First-principles data

According to r²SCAN, SrCu4As2 [R-3m] has a density of 6.94 g/cm³, an energy above competing phases of 26 meV/atom, a cohesive energy of 3.71 eV/atom and a states at Fermi level of 0.21 per eV per atom. At the r2SCAN+rVV10 level, 47.1In2O3–29.4WO3–23.5ZnO glass (mol%) (remark: a learned potential made the glass) shows a density of 6.838 g/cm³, a Young's modulus of 91.961 GPa, a mean coordination of the cations of 5.462, a mean bond length of 2.088 Å and a formation energy of -1.898 eV/atom. According to r²SCAN, MnOs3 [Pmmm] has a density of 18.88 g/cm³, an energy above competing phases of 116 meV/atom, a cohesive energy of 6.83 eV/atom and a states at Fermi level of 0.70 per eV per atom. According to r²SCAN, Pd4Cu5Ge [P-1] has a density of 10.29 g/cm³, an energy above competing phases of 28 meV/atom, a cohesive energy of 4.18 eV/atom and a states at Fermi level of 0.27 per eV per atom. As measured, Ti3S4 (C2/m) has a density of 3.798 g/cm³ (monoclinic superstructure of NiAs type, powder, pycnometry). According to r²SCAN, Ti3S4 [C2/m] has a density of 3.75 g/cm³. At the r²SCAN level, K3AlTe3 [P21/c] shows a density of 3.26 g/cm³, an energy above competing phases of -53 meV/atom and a cohesive energy of 2.98 eV/atom. At the r²SCAN level, CrIrGa2 [Fm-3m] (remark: elastically unstable) shows a density of 11.3 g/cm³. At the r²SCAN level, ordered Hf0.5Zr0.5NiGe2 [P4mm] shows a density of 8.81 g/cm³. According to r²SCAN, Fe59B28Mo13 glass (remark: a learned potential made the glass) has a density of 7.62 g/cm³. According to r²SCAN, BaSrAu2Sn [C2] has a density of 8.445 g/cm³, a mean distance to the nearest neighbour of 3.065 Å, a mean distance from Ba to its 15 nearest neighbours of 3.688 Å and a mean distance from Sr to its 15 nearest neighbours of 3.682 Å. At the GGA-PBEsol level, Ta2V3Al [P63/mmc] shows a density of 10.18 g/cm³, an energy above competing phases of 10 meV/atom and a states at Fermi level of 1.02 per eV per atom. Experiment gives LiGaO2 (Pna21) a density of 4.19 g/cm³ (orthorhombic, class 2mm). At the r²SCAN level, LiGaO2 [Pna21] shows a density of 4.21 g/cm³, an energy above competing phases of -87 meV/atom and a cohesive energy of 4.74 eV/atom. According to r²SCAN, BaGa2GeTe5 [P21] has a density of 5.22 g/cm³, an energy above competing phases of 61 meV/atom and a cohesive energy of 3.24 eV/atom. According to r2SCAN+rVV10, Ta2MoTe6 [Cm] has a density of 8.46 g/cm³. According to HSE, ordered IrSbSe0.75S0.25 [R3] has a density of 10.87 g/cm³, a mean distance to the nearest neighbour of 2.531 Å, a lattice constant a of 8.676 Å, a lattice constant c of 10.72 Å, a mean distance from Se to its 4 nearest neighbours of 2.550 Å and a mean distance from S to its 4 nearest neighbours of 2.506 Å. According to r²SCAN, NiGa2 [Cmcm] has a density of 7.55 g/cm³, an energy above competing phases of 128 meV/atom, a cohesive energy of 3.68 eV/atom and a states at Fermi level of 0.35 per eV per atom. At the r2SCAN+rVV10 level, Cs5La2Th10Ga30 [P6/mmm] shows a density of 6.65 g/cm³, an energy above competing phases of 65 meV/atom, a cohesive energy of 4.12 eV/atom and a states at Fermi level of 0.32 per eV per atom. At the r²SCAN level, CaHf4O9 [I-4] shows a density of 9.01 g/cm³, an energy above competing phases of 62 meV/atom and a cohesive energy of 7.48 eV/atom. At the r²SCAN level, Cs2NiBr5 [P4/mmm] shows a density of 4.024 g/cm³, a mean distance to the nearest neighbour of 2.768 Å, a lattice constant a of 7.476 Å, a lattice constant c of 5.346 Å and a mean distance from the Br site to its first shell of neighbours of 2.490 Å. According to r²SCAN, Ti7Ge [Pmmn] has a density of 5.09 g/cm³, an energy above competing phases of 37 meV/atom, a cohesive energy of 4.80 eV/atom and a states at Fermi level of 0.61 per eV per atom. At the r²SCAN level, CrGa [R-3m] shows a density of 6.76 g/cm³, an energy above competing phases of 108 meV/atom, a cohesive energy of 3.18 eV/atom and a states at Fermi level of 0.34 per eV per atom. According to r²SCAN, Pd3PtBi4 [Cm] has a density of 13 g/cm³. At the a learned potential level, 34.2La2O3–65.8SiO2 glass (mol%) shows a density of 4.608 g/cm³, a number density of 67.690 atoms/nm³ and a mean coordination of the cations of 5.710. According to r²SCAN, amorphous Cu72Nb28 (remark: a learned potential made the glass; the alloy has partly unmixed) has a density of 8.75 g/cm³.